* HfAu₃ in Pmmn: r2SCAN unit cell volume (Z = 2) 143.7 Å³
* PrMg₃Te₄ in P3m1: r2SCAN cell volume V (Z = 2) 538.6 Å³, volume per atom 33.66 Å³
* Ca₂ZrFeO₆ in Fm3̄m: SevenNet-l3i5 (machine-learned potential) volume of the unit cell (40 atoms) 509.2 Å³
* actinium(III) oxide in P3̄m1: r2SCAN unit cell volume 91.70 Å³, number of atoms in the cell 5
* HfTi₂N₃ in P2₁/m: r2SCAN volume of the unit cell 123.1 Å³, number of atoms in the cell 12
* SrCaFeO₄ in I4mm: r2SCAN+U unit cell volume (Z = 2) 175.6 Å³, volume per atom 12.54 Å³
* CaCuIn₂ in Cmcm: PET-OMat-S (machine-learned potential) unit cell volume (Z = 4) 363.5 Å³
* Ba2MgP2 in Cmc21: r2SCAN unit cell volume 612.9 Å³, number of formula units Z 4